DFT results

At the r2SCAN level, Nb2RhIrSn2 (Pm) shows a mean Bader basin volume (Nb) of 15.4 Å³, a mean Bader basin volume (Rh) of 21.6 Å³, a mean Bader basin volume (Ir) of 24.5 Å³ and a mean Bader basin volume (Sn) of 20.7 Å³. According to r2SCAN, Hf2MnGa (P4/mmm) has a mean Bader basin volume (Hf) of 15.0 Å³, a mean Bader basin volume (Mn) of 17.2 Å³ and a mean Bader basin volume (Ga) of 20.0 Å³. According to r2SCAN, Mg2MnAl3S8 (R-3m) has a mean Bader basin volume (Mg) of 6.3 Å³, a mean Bader basin volume (Mn) of 10.3 Å³, a mean Bader basin volume (Al) of 4.7 Å³ and a mean Bader basin volume (S) of 28.6 Å³. According to r2SCAN, SrSO3 (Pnma) has a mean Bader basin volume (Sr) of 16.6 Å³, a mean Bader basin volume (S) of 10.1 Å³ and a mean Bader basin volume (O) of 14.7 Å³.